Computed values

1. PdSnSe in P213: DFT (r2SCAN) Vzz(Sn) 15.5 ×10²¹ V/m², η of the EFG at Sn 0.00, Vzz(Se) -1.24 ×10²¹ V/m², η of the EFG at Se 0.00